Computed values

| formula | symmetry | case | theory | remark | thermopower at 600 K for a doping level of 1e+18 cm⁻³ [uV/K] | thermopower at 600 K for a doping level of 1e+19 cm⁻³ [uV/K] | thermopower at 600 K for a doping level of 1e+20 cm⁻³ [uV/K] | thermopower at 600 K for a doping level of 1e+21 cm⁻³ [uV/K] |
|---|---|---|---|---|---|---|---|---|
| PdSe2O5 | #15 | conduction electrons | r2SCAN + spin-orbit coupling | The undoped crystal's own electrons and holes change the coefficient by 10 μV/K or more up to 10¹⁸ per cm³ at 900 K, and the second set's often at heavier doping and lower temperature too. Those values hang on the gap, and on giving electrons and holes the same relaxation time. r2SCAN usually makes a gap too narrow. HSE06 gives these bands a gap of 2.84 eV | -718 | -520 | -322 | -125 |